When tetragonal Au1 Nb7 [P4/mmm] is calculated with GFN1-xTB (tight binding), the unit cell volume (Z = 1) is 143.1 Å³ and the volume per atom is 17.89 Å³.
When cubic Ga3 Ru1 Tb1 [Pm-3m] is calculated with r2SCAN, the unit cell volume (15 atoms) is 260.9 Å³.
We ran r2SCAN on LaTcSi [P213] and found that its unit cell volume is 264.5 Å³ and its number of atoms in the cell is 12.
We ran PBEsol on rhombohedral Cl6 Mg1 W1 [R-3] and found that its unit cell volume (hexagonal axes, Z = 3) is 528.8 Å³.
When orthorhombic Cu1 Ni2 Sn1 [Pmmn] is calculated with PET-OMat-S (machine-learned potential), the unit cell volume is 106.2 Å³ and the number of formula units Z is 2.
We ran r2SCANh on magnetite (Fe3O4) [Fd-3m] and found that its unit cell volume (56 atoms) is 588.6 Å³.
When rhombohedral ordered Mg0.5Zn0.5S0.5Se0.5 [R3m] is calculated with SevenNet-0 (machine-learned potential), the unit cell volume (hexagonal axes, 24 atoms) is 561.6 Å³ and the volume per atom is 23.40 Å³.
When orthorhombic Bi1 S2 Sc4 [Cmcm] is calculated with r2SCAN, the unit cell volume is 583.8 Å³, the number of atoms in the cell is 28 and the volume per atom is 20.85 Å³.
When hcp Gd [P63/mmc] is calculated with revPBE, the unit cell volume (2 atoms) is 69.78 Å³.
We ran r2SCAN+SOC on orthorhombic B4 Nb3 [Immm] and found that its unit cell volume (14 atoms) is 146.4 Å³.
We ran PBEsol on orthorhombic As1 Br1 Cd1 Sr1 [Pmm2] and found that its unit cell volume is 119.1 Å³, its number of formula units Z is 1 and its volume per atom is 29.77 Å³.
When hexagonal gallium(II) sulfide [P63mc] is calculated with PBE+D3(BJ), the unit cell volume is 344.3 Å³ and the number of formula units Z is 8.